According to r2SCAN+rVV10, C6H4Cl2CuN2 (space group P21/c, no. 14) has an effective density of valence states at 300 K of 1.8e+20 per cm³, a distance to the next valence band of its spin of 0.00 eV and a distance to the valence top of the other spin of 0.14 eV.
At the r2SCAN+rVV10 level, AgBi (space group P63/mmc, no. 194) shows a states at Fermi level with spin-orbit coupling of 0.46 per eV per atom.
At the r2SCAN+U level, bixbyite-type iron sesquioxide shows a net moment per magnetic atom with spins free to turn of 0.00 μB.
According to r2SCAN+rVV10 with HSE06 band edges, O on Sb's site in BaMg2Sb2 (space group P-3m1) has a zero phonon line (hole capture at charge 0) of 0.85 eV, a relaxation energy (hole capture at charge 0) of 0.29 eV, a mean phonon energy (hole capture at charge 0) of 34 meV, a lower bound on the Huang Rhys factor (hole capture at charge 0) of 8.4, a classical barrier to nonradiative capture (hole capture at charge 0) of 0.28 eV and an emission peak if radiative (hole capture at charge 0) of 0.57 eV.
At the HSE06+SOC level, p-type transport in BeCN2 (space group I-42d, no. 122) shows a Seebeck coefficient at 600 K (doping 1e+18 per cm³) of 771 μV/K, a Seebeck coefficient at 600 K (doping 1e+19 per cm³) of 572 μV/K, a Seebeck coefficient at 600 K (doping 1e+20 per cm³) of 375 μV/K and a Seebeck coefficient at 600 K (doping 1e+21 per cm³) of 184 μV/K.
At the DFT-r2SCAN level, O6RuSr2Ti (space group Fm-3m, no. 225) shows a bulk over shear modulus of 1.84, a longitudinal sound speed of 7.57 km/s, a transverse sound speed of 4.25 km/s, a mean sound speed of 4.73 km/s, a Debye temperature of 615 K and a minimum lattice thermal conductivity of 1.7 W/(m K).
At the r2SCAN+rVV10 level, Ag2SnSe3 (space group Cmc21) shows a nearest neighbours (Sn–Se) of 2.50 Å and a nearest neighbours (Ag–Se) of 2.61 Å.
According to DFT-r2SCAN, MgPdPt3 (space group P21/m, no. 11) has a mean Bader basin volume (Mg) of 5.0 Å³, a mean Bader basin volume (Pd) of 16.4 Å³ and a mean Bader basin volume (Pt) of 18.3 Å³.
At the DFT-r2SCAN level, Au3Pd4Sb (space group I4/mmm, no. 139) shows a mean interband ε2 from 800 to 2500 nm of 35.
According to r2SCAN+U, CoTeO3 (space group Pnma) has an electrons per atom (filled shells, O 2p) of 5.1 and a band centre from the valence band top (filled shells, O 2p) of -3.49 eV.
At the r2SCAN+rVV10 level, AsAuBi2Th4 (space group P4/mmm, no. 123) shows a density of 10.91 g/cm³, a cohesive energy of 5.50 eV/atom and a states at Fermi level of 0.795 per eV per atom.
At the DFT-r2SCAN level, Co6GaY12 (space group Im-3, no. 204) shows a states at the Fermi level per eV per atom of its element (Y 4d) of 0.63, a states at the Fermi level per eV per atom of its element (Co 3d) of 0.63, a states at the Fermi level per eV per atom of its element (Ga 4s) of 0.006 and a states at the Fermi level per eV per atom of its element (Ga 4p) of 0.32.
At the DFT-HSE06 level, CdCu2SSe3Sn (space group Cm, no. 8) shows an electron effective mass of 0.10 electron masses.
According to DFT-PBEsol, AgAl4Ni3 (space group P4/mmm, no. 123) has a density of states within about 0.2 eV of the Fermi level of 0.334 states/eV per atom, a shear modulus (Hill average) of 64.69 GPa, a Young's modulus (Hill average) of 170.6 GPa, an elastic constant C11 of 196.0 GPa, an elastic constant C12 of 136.4 GPa and an elastic constant C13 of 135.9 GPa.
At the r2SCAN+rVV10 level, rhombohedral TlBiS2 (10-14)/cubic TiPtGe (110) shows a work of separation of 1.76 J/m², a shortest distance across of 2.29 Å and an interface dipole of 0.16 eV.
At the r2SCAN+U level, SrFeRhO6 (space group P312) shows a hole mass (in the ab plane) of 9.6 m_e and a hole mass (along c) of 29 m_e.
At the rMS-RPBEl level, S4Se2TiV2 (space group P3m1, no. 156) (constrained to the V2CrS4Se2 lattice) shows a density of states within about 0.2 eV of the Fermi level of 0.338 states/eV per atom, a spin polarisation near the Fermi level of -32.47 % and a largest spin moment on one atom of 0.940 μB.
According to DFT-r2SCAN, GaLa2O6Sc (space group P21/c, no. 14) has a static dielectric constant of 27.8.
According to DFT-r2SCAN, Sr2CuZnGa2 (space group Ibam) has a resistivity times mean free path along worst axis of 99.0 ×10⁻¹⁶ Ω m².
According to DFT-r2SCAN, CoIr6Zn (space group C2/m) has an elastic constant (C46) of 9.3 GPa.
According to DFT-r2SCAN, the (010) face of AuCa2Sr (space group Pnma, no. 62) (film 9.9 angstroms in thickness) has a work function of 2.70 eV.
At the r2SCAN+rVV10 level, SrSnSe3 (space group P21/c) shows an energy above hull of 85 meV/atom, a cohesive energy of 3.84 eV/atom, a density of 5.22 g/cm³ and a formation energy with spin-orbit coupling of -1.133 eV/atom.
According to DFT-r2SCAN, Ag4Zn5Al2 (space group P2/m) has a unscreened plasma energy of free electrons of 6.50 eV, a least unscreened plasma energy over polarisations of 5.90 eV, a lowest plasmon of 11.99 eV, a plasmonic quality −ε1/ε2 at 633 nm of 0.58, a sunlight absorbed by an opaque piece of 25 % and a daylight through a 10 nm film of 13 %.
According to r2SCAN+SOC, Fe2Ni8Pd (space group C2/m, no. 12) has a spin magnetisation of 1.14 T.